First-principles data

r²SCAN predicts that Na3In3TeS8 [R-3m, #166] has a Vzz at the Na nucleus of -0.23 ×10²¹ V/m², an EFG asymmetry parameter η at the Na site of 0.70, a magnitude of the Na quadrupole coupling constant of 0.591 MHz, a highest Na NQR frequency of 0.319 MHz, a Vzz at the In nucleus of 1.08 ×10²¹ V/m² and an EFG asymmetry parameter η at the In site of 0.89.
r²SCAN gives Cd7STe6 [R3m, #160] (under biaxial strain of +1% in the (0001) plane) a calculated band-gap energy of 0.82 eV.